[r²SCAN] Y2Cu3ZnAl4 intermetallic in P-4m2: average Bader volume of Y = 16.1 Å^3, average Bader volume of Cu = 24.4 Å^3, average Bader volume of Zn = 21.2 Å^3, average Bader volume of Al = 11.7 Å^3
[r2SCAN, from the optical spectrum] Al33Ga2Au5Ag5N35 in P3m1, wavelength: 555, thickness: 200: plasma frequency of the conduction electrons = 2.82 eV
[r²SCAN] Fe5RhPt2 intermetallic in I4/mmm: theoretical band gap = 0.0 eV
[r2SCAN+rVV10 shifted to the HSE06 gap] CsTlTiCl6 in P312: static index of refraction (electronic only) = 1.88, high-frequency relative permittivity = 3.53, n at 589 nm = 2.02, optical birefringence (λ → ∞) = 0.126, birefringence Δn at 589 nm = 0.228, Abbe number V_d = 5.4
[r²SCAN] neptunium osmium silicide (NpOsSi) in Pnma: size of the spin moment per neptunium atom with spin-orbit interaction included = 3.00 Bohr magnetons
[r2SCAN+rVV10] MoO3 on GaSe (remark: unreliable, as it has next to no gap): interlayer binding energy per unit area = 9.49 meV Å⁻², separation between the two sheets = 3.08 Å
[r²SCAN] Y6IrZn5 intermetallic in Cmmm: 450 nm reflectance = 47 %, 550 nm reflectance = 47 %, 633 nm reflectance = 48 %, 650 nm reflectance = 48 %
[HSE] silver zinc indium sulfide (AgZn2InS4) in I-42m, (001) surface plane, terminated by a half layer of Zn over 2 S, from the bulk band edges: surface EA = 3.9 eV
[r²SCAN] TmMn2Ge2 in I4/mmm (remark: metallic, and in good metals electrons carry most of the heat): K/μ = 1.82, longitudinal elastic wave velocity (v_l) = 4.35 km/s, shear-wave speed c_s = 2.45 km/s, mean sound velocity v_m = 2.72 km/s, Θ_D = 311 K, amorphous limit of the lattice thermal conductivity = 0.76 W/(m·K)
[r2SCAN+rVV10 with HSE06 band edges] monolayer WSe2 on HfN(100) (remark: this method failed a lab check: a barrier's change between two contacts, against spectra): Schottky barrier height for electrons = 0.494 eV, Schottky barrier height for holes = 1.26 eV
[r²SCAN] MgV2Rh3Sb3 in Cc: electron effective mass at 17° from the normal to the ab plane = 1.0 m_0, electron effective mass along the b axis = 1.1 m_0, conduction-band effective mass at 17° from the a axis = 2.0 m_0
[linear response in r2SCAN] holmium nickel carbide (HoNiC2) in Amm2: λ = 0.58
[HSE] L12 Ir3Ti, pressure: 20 GPa: minimum optical phonon frequency ω_min at the Γ point (imaginary modes negative) = 150.8 cm⁻¹
[HSE] gold gallium selenide (AuGaSe2) in P4_2/m, neutral gold on the selenium site (Au_Se), pure-element reservoirs, 32-atom supercell (remark: doubtful: it includes the strain energy of another functional's geometry): formation energy = 2.6 eV
[r2SCAN, harmonic] zinc indium tin oxide (ZnIn2SnO6) in R3: maximum phonon energy ħω_max (r²SCAN) = 653 cm⁻¹, lowest cell-doubling phonon frequency (r2SCAN, negative if imaginary) = 83 cm⁻¹, first phonon band gap edge ratio from r2SCAN (upper/lower, 1 when there is no gap) = 1.04, 1D u_rms(In) at 0 K (r2SCAN) = 0.0327 Å, r2SCAN In-projected mean phonon frequency ⟨ω⟩ = 174 cm⁻¹, ⟨F⟩_In (r²SCAN) = 266 N/m
[r²SCAN] YbHgPb intermetallic in P6_3/mmc, (11-20) surface plane, terminated by YbHgPb over YbHgPb: mean of the two principal surface stresses (tension positive) = 1.9 N/m
[r²SCAN] manganese gold sulfide (Mn5AuS8) in F-43m: D(E_F) with spin-orbit interaction = 0.45 per eV per atom
[r²SCAN] YSb on top of Si (111): interface energy = 0.720 J/m2
[r²SCAN] sodium manganese scandium sulfide (Na3MnSc2S6) in C2/m: enthalpy of formation = -1.7 eV atom⁻¹
[r2SCAN+rVV10] C4H10N2O in P21/c: valence-band separation E_v1 − E_v2 = 0.00 eV
[r2SCAN+rVV10] rubidium cerium silver telluride (Rb2CeAg2Te4) in C2/m: theoretical minimum direct band gap with spin-orbit coupling = 0.21 eV
[r²SCAN] YSc2Ga4 intermetallic in Immm: main component V_zz of the EFG tensor at Y = -2.69 ×10²¹ V/m², η_Q(Y) = 0.50, main component V_zz of the EFG tensor at Sc = -1.00 ×10²¹ V/m², η_Q(Sc) = 0.16, absolute value of the nuclear quadrupole coupling constant of scandium = 5.30 MHz, highest-frequency Sc NQR line = 1.13 MHz
[r2SCAN+rVV10 and r2SCAN] K2S5 in P212121: electron Fröhlich coupling constant = 2.69, electron-polaron binding energy E_b = 49 meV, m*_pol (electron) = 1.8 m_0, hole–LO-phonon Fröhlich coupling α_h = 5.60, average LO phonon energy = 18 meV
[r2SCAN+rVV10] copper indium neptunium selenide (CuInNpSe3) in Cmcm: energy above the hull (EAH) = 84 meV per atom, cohesive energy (E_coh) = 4.28 eV atom⁻¹, volumetric mass density = 7.16 g/cm3, formation energy with SOC = -0.969 eV atom⁻¹